S-for-Ge/Si substitution at the CoSi2(001)/Si0.5Ge0.5(001) heterointerface, impurity sheet density 1.62×10¹⁴ cm⁻²; hybrid DFT (HSE06) (remark: another sort of site lies lower; a nearly equal site gives another shift; the contact is strongly strained; a lone dopant may differ; an idealized interface; the same calculation in r2SCAN failed its lab check); relative energy (Ge site in bulk-like Si0.5Ge0.5 vs. main interface site): 1.68 eV; energy to move the dopant from the main interface site to the Si site in the third atomic layer of Si0.5Ge0.5: 1.21 eV; energy of the Si-site substitutional defect in the first atomic layer on the CoSi2 side, relative to the primary interface site: 0.00 eV; relative energy (Si site in bulk-like CoSi2 vs. main interface site): 0.69 eV
CrHf3Se8 (R-3m); r2SCAN+rVV10; average on-site harmonic force constant for chromium: 128 N/m; average on-site harmonic force constant for hafnium: 157 N/m; average on-site harmonic force constant for selenium: 117 N/m
Ag2Sr4Zn (R-3m); DFT (r2SCAN); interband part of Im ε(ω) at a photon energy of 0.5 eV: 63; interband part of Im ε(ω) at a photon energy of 0.75 eV: 58; interband part of Im ε(ω) at a photon energy of 1 eV: 28; interband part of Im ε(ω) at a photon energy of 1.25 eV: 17; interband part of Im ε(ω) at a photon energy of 1.5 eV: 12; interband part of Im ε(ω) at a photon energy of 2 eV: 4.3
Hg2MgS3 (Cmc21); PET-OMAD-S (machine-learned potential); lowest ω_opt(Γ) (< 0 if imaginary): 24.39 cm^-1; average lattice thermal conductivity at 300 K: 0.644 W/(m·K); mean κ_lat of the monoisotopic crystal at T = 300 K: 0.646 W/(m·K)